{"compound": "C16H8Br2N2O2", "space_group": "P2_1/c, No. 14", "method": "r²SCAN+rVV10", "ΔH_f [eV per atom]": -0.14}
{"compound": "SrO3", "space_group": "Aea2, No. 41", "method": "mBEEF", "remark": "doubtful: it includes the strain energy of another functional's geometry", "ΔH_f [eV per atom]": -1.63}
{"compound": "TbNiNpO6", "space_group": "P-31c, No. 163", "method": "r²SCAN+U", "ΔH_f [eV per atom]": -2.76}
{"compound": "ThH2Br2", "space_group": "R-3m, No. 166", "method": "r²SCAN+rVV10", "ΔH_f [eV per atom]": -1.31}
{"compound": "CuScS2", "space_group": "C2/m, No. 12", "method": "r²SCAN", "ΔH_f [eV per atom]": -1.49}
{"compound": "NaSr2CrF8", "space_group": "P2_1/c, No. 14", "method": "r²SCAN+U", "ΔH_f [eV per atom]": -3.68}
{"compound": "NiPdAl2", "space_group": "Fm-3m, No. 225", "method": "r²SCAN", "ΔH_f [eV per atom]": -0.74}
{"compound": "La10Ga3Sb3", "space_group": "P-62m, No. 189", "method": "r²SCAN", "ΔH_f [eV per atom]": -0.82}
{"compound": "TlHI2", "space_group": "I4/mcm, No. 140", "method": "MACE-MPA-0 (machine-learned potential)", "ΔH_f [eV per atom]": -0.47}
{"compound": "Y2ZnSi3", "space_group": "Imm2, No. 44", "method": "r²SCAN", "ΔH_f [eV per atom]": -0.72}
{"compound": "Rh6CoCuGa8", "space_group": "I4/mmm, No. 139", "method": "MACE-MPA-0 (machine-learned potential)", "ΔH_f [eV per atom]": -0.55}
{"compound": "Sn4BiSb2", "space_group": "R-3m, No. 166", "method": "r²SCAN+rVV10", "ΔH_f [eV per atom]": 0.03}